First-principles data

## PtCuCaO$_4$ [Imma]
PBEsol+DMFT results
largest long-lived d-shell local moment in the paramagnetic state: 0.907 μ_B
highest instantaneous on-site magnetic moment of the d electrons: 0.964 μ_B

## tetragonal InAgS$_2$, Mo$_\text{In}$, 1/8 substitution
PBEsol+DMFT results
largest long-lived d-shell local moment in the paramagnetic state: 0.999 μ_B
highest instantaneous on-site magnetic moment of the d electrons: 1.760 μ_B

## Al$_8$Rh$_2$Fe, film, in (001) orientation,, ≈11-Å-thick layer with the outermost Al substituted by In, indices in the ordered crystal's lattice basis
PBEsol+DMFT results
largest long-lived d-shell local moment in the paramagnetic state: 0.505 μ_B
highest instantaneous on-site magnetic moment of the d electrons: 1.769 μ_B
quasiparticle mass enhancement: 1.363

## Co12NiPd3 [P-6m2]
PBEsol+DMFT results
largest long-lived d-shell local moment in the paramagnetic state: 0.998 μ_B
highest instantaneous on-site magnetic moment of the d electrons: 1.689 μ_B
quasiparticle mass enhancement: 2.453

## Ta2Ti3Ge [R-3m]
PBEsol+DMFT results
largest long-lived d-shell local moment in the paramagnetic state: 0.242 μ_B
highest instantaneous on-site magnetic moment of the d electrons: 1.654 μ_B
quasiparticle mass enhancement: 1.170

## zinc-blende CoN, +2% (110) biaxial strain, out-of-plane dimension fixed
PBEsol+DMFT results
largest long-lived d-shell local moment in the paramagnetic state: 0.359 μ_B
highest instantaneous on-site magnetic moment of the d electrons: 1.682 μ_B
quasiparticle mass enhancement: 1.543

## CrAsSiO [Pmma]
PBEsol+DMFT results
largest long-lived d-shell local moment in the paramagnetic state: 2.752 μ_B
highest instantaneous on-site magnetic moment of the d electrons: 3.153 μ_B

## Pd$_7$Co [I4/mmm]
PBEsol+DMFT results
largest long-lived d-shell local moment in the paramagnetic state: 1.935 μ_B
highest instantaneous on-site magnetic moment of the d electrons: 2.023 μ_B

## (100) CoMn$_5$ surface [Cmmm], 5.2 Å slab
PBEsol+DMFT results
largest long-lived d-shell local moment in the paramagnetic state: 3.175 μ_B
highest instantaneous on-site magnetic moment of the d electrons: 3.430 μ_B

## NiIrPt [Imma], at 4.5 GPa
PBEsol+DMFT results
largest long-lived d-shell local moment in the paramagnetic state: 0.146 μ_B
highest instantaneous on-site magnetic moment of the d electrons: 1.040 μ_B
quasiparticle mass enhancement: 1.179

## CoMo$_{15}$ [Pm$\bar{3}$m], Co$_\text{Mo}^{×}$ (site 1 of 4), supercell of 32 atoms
PBEsol+DMFT results
largest long-lived d-shell local moment in the paramagnetic state: 0.921 μ_B
highest instantaneous on-site magnetic moment of the d electrons: 1.761 μ_B

## Fe2TlS2 [I4/mmm], neutral S-on-Tl antisite, 25-atom cell
PBEsol+DMFT results
largest long-lived d-shell local moment in the paramagnetic state: 0.212 μ_B
highest instantaneous on-site magnetic moment of the d electrons: 1.816 μ_B

## Cr$_2$P [Pnma]
PBEsol+DMFT results
largest long-lived d-shell local moment in the paramagnetic state: 1.014 μ_B
highest instantaneous on-site magnetic moment of the d electrons: 2.220 μ_B
quasiparticle mass enhancement: 2.100

## AgAlO2 [P63/mmc], Ru substituting for Ag, 1 in 8
PBEsol+DMFT results
largest long-lived d-shell local moment in the paramagnetic state: 2.942 μ_B
highest instantaneous on-site magnetic moment of the d electrons: 3.083 μ_B

## Al$_4$Pd$_3$Mn [P4/mmm], Re$_\text{Mn}$, 1/4 substitution
PBEsol+DMFT results
largest long-lived d-shell local moment in the paramagnetic state: 2.319 μ_B
highest instantaneous on-site magnetic moment of the d electrons: 2.766 μ_B

## VMgI$_4$ [R$\bar{3}$m]
PBEsol+DMFT results
largest long-lived d-shell local moment in the paramagnetic state: 3.024 μ_B
highest instantaneous on-site magnetic moment of the d electrons: 3.115 μ_B